Task: estimate the r2SCAN with HSE06 band edges result for a Zn self-interstitial (Zn_{i}) in cubic Zn2Ti3O8 (remark: further charges may be stable).
Answer: photoluminescence linewidth at 300 K for recombination of a valence-band hole with the defect in charge state +1 0.58 eV

Q: What does DFT (r2SCAN) give for SrLa2SnN4 (No. 63)?
A: The energy offset between the first and second valence bands is 0.00 eV.

Task: estimate the r2SCAN+rVV10 shifted to the HSE06 gap result for Li2USn3Se6 (C2/m).
Answer: calculated energy difference ΔE (absorption onset minus band gap) 0.28 eV, optical absorption edge at 10 μm⁻¹ (direct transitions only) 2.28 eV, α_dir(589 nm) 1.9 per μm and photovoltaic efficiency limit of a 0.5 μm film from direct optical transitions 23.5 %

Q: What does r2SCAN+rVV10 give for La4GeTe3 (I4/mmm)?
A: The ρ × λ (worst axis) is 29.3 ×10⁻¹⁶ Ω m².

Q: What does DFT (r2SCAN) give for Na2BaPtO4 (No. 119) (remark: without LO-TO splitting)?
A: The maximum zone-center phonon frequency (no LO-TO splitting) is 696 cm^-1.

Task: estimate the DFT (r2SCAN) result for the dilute limit of V doping in Pt (No. 225) (remark: it replaces Pt).
Answer: solution energy referenced to the solute's elemental chemical potential -2.55 eV, enthalpy of dissolution per solute atom at saturation 0.09 eV and volume change of the host lattice -2.6 Å³ per solute atom

Task: estimate the DFT (r2SCAN) result for SrZrGe2O7 (No. 5).
Answer: elastic stiffness C46 19.5 GPa

Task: estimate the PET-OMAD-S (machine-learned potential) result for Pb7ZnTe8 (No. 47) (remark: without LO-TO splitting).
Answer: maximum zone-center phonon frequency (no LO-TO splitting) 130 cm^-1

Task: estimate the r2SCAN+rVV10 result for Rb6PbCl8 (R-3).
Answer: volume 33.3 A^3/atom

Task: estimate the hybrid DFT (HSE06) result for a defect pair of an O self-interstitial and a Si substitutional on Ga (O_{i}–Si_{Ga}) in β-Ga2O3 (No. 12).
Answer: binding energy for Fermi level at the host's own trapped hole's level (positive if bound) -1.04 eV, binding energy for EF = Ev + Eg/2 (positive if bound) 0.18 eV, binding energy for n-type limit, EF = Ec (positive if bound) 1.08 eV and binding energy for neutral defects (positive if bound) 1.04 eV

Task: estimate the r2SCAN+rVV10 result for Na2SnSe3 (No. 9).
Answer: shear modulus of elasticity 6 GPa and modulus of elasticity in tension 17 GPa

Q: What does r2SCAN+U+rVV10 shifted to the HSE06 gap give for CsCdVCl6 (No. 5)?
A: The optical absorption edge at 1 μm⁻¹ (direct transitions only) is 3.20 eV, the calculated energy difference ΔE (absorption onset minus band gap) is 0.14 eV, the optical absorption edge at 10 μm⁻¹ (direct transitions only) is 5.45 eV, the α_dir(589 nm) is 0.00 per μm and the photovoltaic efficiency limit of a 0.5 μm film from direct optical transitions is 0.6 %.

Task: estimate the DFT (r2SCAN) result for V6C5 (P3112).
Answer: exothermicity of the reaction with Mg(s) 0.00 eV per Mg atom and first-step magnesium uptake by weight of starting material 0.0 %

Task: estimate the DFT (r2SCAN) result for Cs2AuH5 (No. 107) (remark: without LO-TO splitting).
Answer: maximum zone-center phonon frequency (no LO-TO splitting) 2075 cm^-1

Task: estimate the r2SCAN+SOC result for SrIn2Se4 (No. 70).
Answer: spin splitting ΔEVB 0.00 meV, valence-band linear Rashba/Dresselhaus spin-splitting coefficient 0.00 eV Å, spin-splitting energy ΔE (CB) 0.00 meV and CB spin-splitting coefficient α 0.00 eV Å

Task: estimate the DFT (r2SCAN) result for Ti2Fe2Rh2InAl (No. 115).
Answer: absorptive part of the interband relative permittivity at 0.5 eV 51, absorptive part of the interband relative permittivity at 0.75 eV 42, absorptive part of the interband relative permittivity at 1 eV 34, absorptive part of the interband relative permittivity at 1.25 eV 30, absorptive part of the interband relative permittivity at 1.5 eV 22 and absorptive part of the interband relative permittivity at 2 eV 18

Q: What does r2SCAN+rVV10 give for FrZnCmS3 (Cmcm)?
A: The average partial charge on francium by Bader partitioning is 0.83 e, the average partial charge on zinc by Bader partitioning is 0.86 e, the average QTAIM charge on Cm is 1.85 e and the average partial charge on sulfur by Bader partitioning is -1.18 e.

Q: What does the study of a defect (r2SCAN+rVV10, against HSE06's band edges, with one trapped carrier's self-interaction removed) give for an As substitutional on Se (As_{Se}) in Mg2TeSe (No. 160)?
A: The E_form (mid-gap Fermi level, growth conditions favoring the defect) is 0.62 eV.

Q: What does DFT (r2SCAN) give for Ni7Pt5 (P2)?
A: The ΔHf is -0.10 eV per atom.

Task: estimate the DFT-PBEsol result for Sn2Cd2S3Te (No. 99).
Answer: calculated energy gap 0.00 eV

Task: estimate the r2SCAN shifted to the HSE06 gap result for Ba2ZrH8 (No. 62).
Answer: refractive index along the a axis at 589 nm 2.10, index of refraction along b at a wavelength of 589 nm 2.07 and refractive index along the c axis at 589 nm 2.11

Task: estimate the DFT (r2SCAN) result for Li2PbGeS4 (No. 121).
Answer: bulk modulus B 41 GPa

Q: What does r2SCAN+rVV10 give for Na2UHf2Te6 (No. 12)?
A: The EFG tensor eigenvalue Vzz for Na is -0.10 ×10²¹ V/m², the electric field gradient asymmetry η at the sodium nucleus is 0.68, the unsigned quadrupole coupling constant (QCC) of Na is 0.253 MHz, the Na NQR frequency ν_NQR (highest line) is 0.136 MHz, the EFG tensor eigenvalue Vzz for Hf is -6.65 ×10²¹ V/m² and the electric field gradient asymmetry η at the hafnium nucleus is 0.06.

Q: What does DFT (r2SCAN) give for Ta2CoRhGe2 (No. 6)?
A: The calculated energy gap is 1.15 eV.